First-principles data

At the DFT (r2SCAN) level, tetragonal Sc₂MnSnC [P4/mmm] shows a N_3d(E_F) of Sc in states/(eV·Sc atom) of 0.28, a N_3d(E_F) of Mn in states/(eV·Mn atom) of 0.15, a N_5s(E_F) of Sn in states/(eV·Sn atom) of 0.007, a N_5p(E_F) of Sn in states/(eV·Sn atom) of 0.086 and a N_2p(E_F) of C in states/(eV·C atom) of 0.033.